crystal  space group  theory  acoustic phonons' share of the holes' resistance, to the nearest 5% [%]  momentum relaxation time of holes [fs]  hole mobility from full matrix elements, along the best axis [cm²/(V s)]  size of the Seebeck coefficient with 10¹⁸ holes per cm³, by that model [μV/K]  holes' density-of-states mass on HSE06's bands [mₑ]  weighted hole mobility, the mobility times the density-of-states mass to the power 3/2 [cm²/(V s)]
ZrSe3  P21/m, No. 11  PBEsol, with HSE06's band energies  5  22  150  450  1.03  68